Simulation summary

[r²SCAN+rVV10] UAgSr2S5 [Cmc21]: shortest Ag–S distance = 2.44 Å, shortest U–S distance = 2.52 Å, shortest Sr–S distance = 2.90 Å
[r²SCAN] TiMnLa2S6 [P21/c], at 300 K: a-axis κph within one 100 nm crystallite = 1.0 W/m-K, intragrain lattice thermal conductivity along b for a grain size of 100 nm = 1.1 W/m-K, κL ∥ c (within one 100 nm grain) = 1.2 W/m-K
[r²SCAN] Ru6HfP4 [P-6m2]: electric field gradient Vzz at Hf = -7.66 ×10²¹ V/m², Hf-site field-gradient asymmetry parameter = 0.00, unsigned quadrupole coupling constant (QCC) of Hf = 624 MHz, max. NQR freq. (Hf) = 134 MHz
[r²SCAN] AlIn5As6 [P-1], neutral indium vacancy (V_In) (site 1 of 3), 36-atom cell, from the pure elements: energy of formation = 0.93 eV
[DFT-LDA] Cu3Sr2BaO6 [C2/m] (remark: doubtful: it includes the strain energy of another functional's geometry): mixing energy relative to SrCuO2 and BaCuO2 in the P4/mmm structure = 13.54 meV atom⁻¹
[r²SCAN+rVV10] LaY3Sb4 [Cmmm]: La 5d contribution to N(EF) in states per eV per La atom = 0.12, La 4f contribution to N(EF) in states per eV per La atom = 0.029, Y 4d contribution to N(EF) in states per eV per Y atom = 0.11, Sb 5s contribution to N(EF) in states per eV per Sb atom = 0.00, Sb 5p contribution to N(EF) in states per eV per Sb atom = 0.082
[r²SCAN+rVV10] PuLiNaCl6 [P-31c]: formation enthalpy = -2.15 eV per atom
[r²SCAN shifted to the HSE06 gap] Sn3In2S7 [P21/m]: static index of refraction (electronic only) = 3.13, clamped-ion dielectric permittivity ε(∞) = 9.79, refractive index at 589 nm = 3.47, birefringence in the long-wavelength limit = 0.241, double refraction for 589 nm light = 0.553, E_onset (direct absorption, α = 1/μm) = 1.17 eV
[r²SCAN+rVV10] MgSbTe3 [C2/m], no spin: theoretical energy gap = 0.00 eV
[r²SCAN with HSE06 band edges] K2NiF4-type ZrBa2O4, chlorine-on-oxygen substitution (Cl_O), site 4e at 0 0 0.16 (remark: further charges may be stable): (0/1+) defect level above the top of the valence band = 4.60 eV, (0/1+) defect level below the bottom of the conduction band = 0.01 eV
[r²SCAN+rVV10] C7H6CuMo2N4O7 [P-1]: shortest Cu–O distance = 1.89 Å
[r²SCAN+D3(BJ)] TlSbS3 [Cmc21]: lowest zone-centre optic mode frequency (negative when imaginary) = 26.57 1/cm